Simulation summary

[MACE-MPA-0 (machine-learned potential)] BeZn2S2Te (Imm2): conventional cell volume = 251.8 Å³, number of atoms in the cell = 12, volume per atom = 20.98 Å³
[r2SCAN+rVV10] K2CeUS4 (P2/m): conventional cell volume (Z = 1) = 219.9 Å³